DFT results

monoclinic C7H14ClNO2 (P2_1/m, No. 11) by r2SCAN+rVV10 -> ΔE(VB1–VB2) 0.00 eV
PdSnS (Pca21) by r2SCAN -> ΔE(VB1–VB2) 0.00 eV
orthorhombic Na3La2(BO3)3 (Amm2, No. 38) by r2SCAN -> ΔE(VB1–VB2) 0.05 eV
monoclinic Na2Y2O(BO3)2 (P2_1/c, No. 14) by r2SCAN -> ΔE(VB1–VB2) 0.00 eV
Na2Ag2HgCl6 (C2/m) by r2SCAN+rVV10 -> ΔE(VB1–VB2) 0.00 eV
orthorhombic BaIn2O4 (Pnma, No. 62) by r2SCAN -> ΔE(VB1–VB2) 0.00 eV